{"compound": "ThGaRbBr₆", "space_group": "P-31c, #163", "method": "r2SCAN+rVV10", "energy above hull [meV/atom]": 86, "cohesive energy [eV/atom]": 3.76, "density [g/cm³]": 4.04, "formation energy with spin-orbit coupling [eV/atom]": -1.630}